DFT results

- LiMgSc5V2N8 (P2/m): DFT (r2SCAN) unit cell volume 356.3 Å³, number of formula units Z 2, volume per atom 10.48 Å³